Simulation summary

Calculations on RbV2Br6 (C2/m) with r2SCAN+U+rVV10 yield a net magnetic moment μ of 0.56 μB/atom. With r2SCAN, we obtain for Sc8Zr2In (C2/m) a net magnetic moment μ of 0.20 μB/atom. Calculations on a Mg(0001) contact to 1L MoSSe (S side down) with r2SCAN+rVV10 yield an unrelaxed work of adhesion of 0.708 J m-2, a monolayer–substrate separation of 2.61 Å and a contact work function of 3.82 eV. Calculations on YScP2 (P4/mmm) with r2SCAN yield a mean Bader basin volume V_Bader of Y of 14.2 Å3, a mean Bader basin volume V_Bader of Sc of 11.3 Å3 and a mean Bader basin volume V_Bader of P of 29.2 Å3. With r2SCAN, we obtain for Ta4V2C3As3 (C2/c) an electronic density of states N(E_F) with SO coupling of 0.45 per eV per atom. With HSE06, we obtain for CaInMo2O8 (I-4) a calculated minimum direct band gap of 1.80 eV. Calculations on Rb4Au7Sn2 (R-3m) with r2SCAN yield a dip position in the reflection spectrum of 620 nm and a R_min at the reflectivity dip of 33 %. Calculations on PdAuTeO6 (C2/c) (T = 300 K) with r2SCAN yield a median v_g (heat carriers, highest-κ direction) of 1.9 km s⁻¹ and a median heat-carrier lifetime in the most thermally conductive direction of 24 ps. Calculations on hexagonal InGaO3 (biaxially strained by +1.6% in the (11-20) plane) with PBEsol yield a calculated energy band gap of 1.35 eV. In the lab, unstrained InGaO3 (β-Ga2O3 type, C2/m) shows a band gap of 3.3 eV (approximate). With r2SCAN, we obtain for Hf on Al's site next to Mg on Al's site in theta-Al2O3 (C2/m) an E_bind (Hf(Al)^1+ + Mg(Al)^1- -> (Hf(Al)–Mg(Al))^0, positive means attraction) of 0.68 eV, an E_bind (Hf(Al)^0 + Mg(Al)^1- -> (Hf(Al)–Mg(Al))^1-, positive means attraction) of 0.18 eV and an E_bind (Hf(Al)^1- + Mg(Al)^1- -> (Hf(Al)–Mg(Al))^2-, positive means attraction) of -0.17 eV. Calculations on Sr2PtGa4Ge3 (P-4m2) with r2SCAN yield a calculated SOC-corrected band gap of 0.00 eV. With r2SCAN, we obtain for a neutral O-site vacancy (V(O)) in Ge2SiO6 (C2/c) (8f site at (0.25, 0.05, 0.71), O-rich conditions) a defect formation energy (no ionic relaxation) of 4.37 eV and a total magnetic moment change ΔM of 0.0 μ_B. Calculations on LaHf2Cu3In6 (C2/m) with HSE06 yield a V/N of 21.0 Å3/atom. With r2SCAN+rVV10, we obtain for Na2CeAs2 (P-3m1) a ΔH_f of -0.96 eV per atom. Calculations on Cr2MnZn (P4mm) with r2SCAN yield a lightness (L*) of 74, a CIELAB a* (+ red, − green) of 0.00, a CIELAB b* (+ yellow, − blue) of -2 and a metric chroma C*_ab of 2. With r2SCAN+rVV10, we obtain for Mg2SeBr2 (P-3m1) a ΔH_f of -1.61 eV per atom.